La4BBr5 [C2/m] | r²SCAN+rVV10 | states at the Fermi level per eV per atom of its element (La 5d): 1.04 | states at the Fermi level per eV per atom of its element (La 4f): 0.078 | states at the Fermi level per eV per atom of its element (B 2p): 0.14 | states at the Fermi level per eV per atom of its element (Br 4p): 0.044
Al10NiMgTl2F36 [P-1] | DFT (r2SCAN) | volume: 12 Å³/atom